At the r2SCAN+rVV10 level, a-Si$_{0.63}$Ti$_{0.25}$B$_{0.12}$O$_{1.94}$ (remark: a learned potential made the glass) shows a S$_{vib}$(300 K) of 1.82 k_B per atom and a zero-point vibrational energy of 100 meV per atom.
At the DFT (r2SCAN) level, Sc$_{2}$NiPdGa$_{4}$ (Amm2) shows an E_above_hull of 11 meV per atom, an E$_{coh}$ of 4.25 eV per atom, a total density of states (TDOS) at E$_{F}$ of 0.39 per eV per atom, a γ$_{bare}$ of 7.28 mJ/(mol K²) and a calculated density of 6.89 g cm⁻³.
At the r2SCAN+U level, columbite-type NiV$_{2}$O$_{6}$ shows a vibrational contribution to the entropy at 50 K of 4.5 J/(mol K), a vibrational contribution to the entropy at 100 K of 24.3 J/(mol K), a vibrational contribution to the entropy at 200 K of 83.7 J/(mol K), a vibrational contribution to the entropy at 298 K of 141.3 J/(mol K), a vibrational contribution to the entropy at 600 K of 270.9 J/(mol K) and a vibrational contribution to the entropy at 1000 K of 378.9 J/(mol K).
At the PET-OMAD-S (machine-learned potential) level, Sr$_{2}$AuAs (Fm$\bar{3}$m) shows a lowest Γ-point phonon frequency excluding acoustic modes (imaginary reported as negative) of 62.64 cm⁻¹, an average linear CTE at room temperature of 19.86 ppm/K, a macroscopic Grüneisen parameter at room temperature of 1.763, a molar heat capacity at constant pressure and 300 K of 101.04 J/(mol K) and an entropy at 298.15 K of 192.24 J/(mol K).